Simulation summary

compound & symmetry & functional & result \\
\hline
WAl3 & I4/mmm & EAM (force field) & cell volume 134.5 Å³; number of formula units Z 2; volume per atom 16.82 Å³ \\
tetragonal V$_{2}$SbO$_{6}$ & P4$_{2}$nm, No. 102 & r²SCAN+U & volume of the unit cell (18 atoms) 190.6 Å³ \\
Al4Nb3C6 & R-3m & DFT-PBEsol & conventional cell volume (hexagonal axes) 434.4 Å³; number of formula units Z 3 \\
rhombohedral CdSnSTe & R3m, No. 160 & DFT-PBE & volume of the unit cell (hexagonal axes) 389.4 Å³; number of formula units Z 3 \\
Pd5Au2Sn & I4/mmm & DFT-r2SCAN & unit-cell volume (16 atoms) 257.3 Å³ \\
orthorhombic BiAuF$_{6}$ & Immm, No. 71 & DFT-PBEsol & unit cell volume (16 atoms) 321.9 Å³ \\
tetragonal V$_{2}$W & I4/mmm, No. 139 & DFT-PBEsol & cell volume V (6 atoms) 82.79 Å³; volume per atom 13.80 Å³ \\
WHfSSe3 & P3m1 & r²SCAN+D3(BJ) & unit-cell volume (Z = 1) 131.4 Å³ \\
monoclinic Cu$_{9}$Mg$_{2}$GaSn$_{4}$Te$_{16}$ & P2, No. 3 & r²SCAN+rVV10 & unit cell volume (32 atoms) 920.0 Å³ \\
tetragonal Hg$_{4}$SSe$_{2}$Te & I$\bar{4}$2m, No. 121 & PET-MAD-S 1.6 (machine-learned potential) & volume of the conventional unit cell 482.5 Å³; number of formula units Z 2; volume per atom 30.16 Å³ \\
Tl2Si2O5 & Pbcn & HSEsol & conventional cell volume 617.4 Å³; number of formula units Z 4; volume per atom 17.15 Å³ \\
La3Y3PSb5 & P1 & DFT-PBEsol & volume of the conventional unit cell (12 atoms) 358.1 Å³ \\